DFT results

Within derived from HSE06, and from the study of self-trapping (r²SCAN, with the carrier's self-interaction removed), with any spin-orbit correction, Al₈F₄₈InNa₆Rb₁₇ in R3m, no. 160 is found to have a calculated energy gap, corrected for any spin-orbit coupling, minus the depth of the self-trapped hole (STH) state measured from the VBM of 1.89 eV.

Within derived from HSE06, and from the study of self-trapping (r²SCAN, with the carrier's self-interaction removed), with any spin-orbit correction, F₂KOSc in P4/mmm, no. 123 is found to have a calculated energy gap, corrected for any spin-orbit coupling, minus the depth of the self-trapped hole (STH) state measured from the VBM of 2.98 eV.